Simulation summary

According to r2SCAN, SrNaB5O9 [P21/c, monoclinic] has an electron mass (at 5° from c) of 0.53 m_e, an electron mass (along b) of 0.63 m_e and an electron mass (at 5° from the normal to the bc plane) of 0.83 m_e.
At the r2SCAN+rVV10 level, cesium vanadium sulfide (Cs3VS4) [Pnma, orthorhombic] shows an electron mass (along a) of 2.2 m_e, an electron mass (along b) of 3.5 m_e and an electron mass (along c) of 3.7 m_e.
At the r2SCAN+rVV10 level, lithium gallium zirconium chloride (LiGaZrCl6) [P-31c, trigonal] shows an electron mass (in the ab plane) of 1.7 m_e and an electron mass (along c) of 1.1 m_e.
At the r2SCAN level, PtSr2TeO6 [C2/m, monoclinic] shows an electron mass (along b) of 1.4 m_e, an electron mass (along c) of 2.2 m_e and an electron mass (normal to the bc plane) of 19 m_e.
At the r2SCAN level, potassium indium tin oxide (K2In2SnO6) [C2/m, monoclinic] shows an electron mass (along a) of 0.32 m_e, an electron mass (along b) of 0.32 m_e and an electron mass (normal to the ab plane) of 0.50 m_e.
At the r2SCAN level, avogadrite (KBF4) shows an electron mass (along b) of 0.60 m_e, an electron mass (along a) of 0.61 m_e and an electron mass (along c) of 0.61 m_e.
According to r2SCAN+rVV10, LiSbAt4 [C2/m, monoclinic] has an electron mass (along b) of 0.12 m_e, an electron mass (at 6° from a) of 0.25 m_e and an electron mass (at 6° from the normal to the ab plane) of 0.56 m_e.
According to r2SCAN+rVV10, strontium palladium chloride (SrPdCl6) [R-3m, rhombohedral] has an electron mass (in the ab plane) of 0.48 m_e and an electron mass (along c) of 0.32 m_e.
At the r2SCAN level, SbOCl [P21/c, monoclinic] shows an electron mass (at 4° from the normal to the bc plane) of 0.73 m_e, an electron mass (at 4° from c) of 2.1 m_e and an electron mass (along b) of 2.7 m_e.
At the r2SCAN level, RbLiZnH4 [P21/m] shows an electron mass (at 14° from c) of 0.77 m_e, an electron mass (along b) of 0.82 m_e and an electron mass (at 14° from the normal to the bc plane) of 1.3 m_e.
According to r2SCAN+rVV10, LiTl2SbS4 [I-4] has an electron mass (in the ab plane) of 1.8 m_e and an electron mass (along c) of 0.74 m_e.
At the r2SCAN+U level, Cs3UCl6 [P21/c] shows an electron mass (at 3° from c) of 0.63 m_e, an electron mass (at 3° from the normal to the bc plane) of 0.67 m_e and an electron mass (along b) of 0.68 m_e.
According to r2SCAN+U, tantalum vanadium molybdenum oxide (TaV2MoO6) [R3, rhombohedral] has an electron mass (in the ab plane) of 4.6 m_e and an electron mass (along c) of 2.2 m_e.
According to r2SCAN+rVV10, C4H9N9O5 [P-1, triclinic] has an electron mass (along a) of 12 m_e.
At the r2SCAN+U level, VTlRb2OF5 [I4mm, tetragonal] shows an electron mass (in the ab plane) of 18 m_e and an electron mass (along c) of 34 m_e.
According to r2SCAN+rVV10, Rb2AuI [R-3m] has an electron mass (in the ab plane) of 0.46 m_e and an electron mass (along c) of 0.78 m_e.